HSE06 with spin–orbit coupling predicts that holes in the valence band of ilmenite sodium metaantimonate (remark: The holes are so heavy that they may hop rather than move in bands, which the calculation assumes) has a Seebeck coefficient (1e+18 cm⁻³ doping, 900 K) of 944 μV/K, a Seebeck coefficient (1e+19 cm⁻³ doping, 900 K) of 746 μV/K, a Seebeck coefficient (1e+20 cm⁻³ doping, 900 K) of 548 μV/K and a Seebeck coefficient (1e+21 cm⁻³ doping, 900 K) of 350 μV/K.

r2SCAN+rVV10 predicts that triclinic C₆H₉Br₂IN₂ in P1̄, triclinic has a formation energy of -0.19 eV per atom.

r²SCAN predicts that triclinic RbTi₂O₄ (rubidium titanium oxide) in P1̄, triclinic has a theoretical density of 4.15 g/cc, an energy relative to competing phases of 20 meV per atom and a cohesion energy of 6.06 eV per atom.

r²SCAN predicts that tetragonal BeZnGe₂Bi₄ in I4̄, tetragonal (remark: metallic, and in good metals electrons carry most of the heat; the lattice part leaves out scattering by electrons, so may be too high) has a lowest zone-centre optic mode frequency (negative when imaginary) of 41.37 cm^-1, a κl,avg (300 K) of 12.61 W/m-K, a lattice thermal conductivity κ⊥ (normal to c) at 300 K of 13.01 W/m-K, a lattice thermal conductivity in the c direction at 300 K of 11.82 W/m-K and an orientation-averaged phonon thermal conductivity at 300 K for isotopically pure material of 12.78 W/m-K.